Calculated properties

With PBEsol+DMFT, we obtain for NiIr4 in R-3m, rhombohedral a Sommerfeld parameter γ of 15.700 mJ/(mol K²). Calculations on Sn2InMg in Cmcm, orthorhombic with DFT-r2SCAN yield a formation energy relative to the convex hull of 140 meV per atom, an E_coh per atom of 2.61 eV per atom, a DOS at the Fermi level of 0.42 per eV per atom, a bare linear specific-heat coefficient γb of 4.00 mJ/(mol K²), a crystal density of 5.88 g/cm3 and a ΔHf (incl. SOC) of 0.043 eV per atom. Calculations on wurtsalt ZrZnN2 in P3m1, trigonal (element: Zn) with r²SCAN, harmonic yield an ω_upper/ω_lower of the lowest phonon gap (r2SCAN, 1 if none) of 1.12, a phonon zero-point energy computed with the r2SCAN functional of 63.1 meV per atom, a lattice vibrational entropy (r2SCAN, T = 298 K) of 82.8 J/(mol K), a r2SCAN Zn-projected mean phonon frequency ⟨ω⟩ of 163 cm⁻¹, a r²SCAN average force constant of zinc of 129 N/m and a r2SCAN rms vibrational amplitude of Zn per Cartesian direction at 0 K of 0.0436 Å. With DFT-r2SCAN, we obtain for Mn2ScLaSi2C in Cm, monoclinic a formation energy relative to the convex hull of 110 meV per atom, an E_coh per atom of 5.00 eV per atom, a DOS at the Fermi level of 0.37 per eV per atom, a bare linear specific-heat coefficient γb of 6.09 mJ/(mol K²) and a crystal density of 5.11 g/cm3. With r²SCAN+rVV10, we obtain for amorphous tantalum zirconium oxide (Zr/(Ta+Zr) = 0.13) (remark: a learned potential made the glass) a vibrational contribution to the entropy at 300 K of 2.44 k_B per atom and a phonon zero-point energy of 71.3 meV per atom. Calculations on InPtSr in Pnma, orthorhombic with DFT-r2SCAN yield a heat capacity Cv at 50 K of 40.2 J/(mol K), a heat capacity Cv at 100 K of 62.7 J/(mol K), a heat capacity Cv at 200 K of 71.4 J/(mol K), a heat capacity Cv at 298 K of 73.2 J/(mol K), a heat capacity Cv at 600 K of 74.4 J/(mol K) and a heat capacity Cv at 1000 K of 74.7 J/(mol K). With r²SCAN+rVV10, we obtain for PtSe2O5 in C2/c a heat capacity Cv at 50 K of 33.6 J/(mol K), a heat capacity Cv at 100 K of 68.0 J/(mol K), a heat capacity Cv at 200 K of 120.0 J/(mol K), a heat capacity Cv at 298 K of 149.6 J/(mol K), a heat capacity Cv at 600 K of 183.2 J/(mol K) and a heat capacity Cv at 1000 K of 193.6 J/(mol K). Calculations on perovskite NiKF3 with r²SCAN+U yield a heat capacity Cv at 50 K of 22.0 J/(mol K), a heat capacity Cv at 100 K of 60.5 J/(mol K), a heat capacity Cv at 200 K of 97.0 J/(mol K), a heat capacity Cv at 298 K of 110.0 J/(mol K), a heat capacity Cv at 600 K of 120.5 J/(mol K) and a heat capacity Cv at 1000 K of 123.0 J/(mol K). In experiments on it, the heat capacity is 114.2 J/(mol K) (cubic perovskite, 298 K).